First-principles data

α-MnS | r2SCAN | spin moment of Mn: 4.31 μB; vs experiment: ordered moment 5 μB (α, for Mn, low temperature, neutron diffraction)
a-Si46H30C24 (density 1.954 g/cm³) | r²SCAN+rVV10 (remark: a learned potential made the glass) | Young's modulus: 79.2 GPa | mean bond length: 2.044 Å | formation energy: 0.126 eV/atom | pressure: -2.5 GPa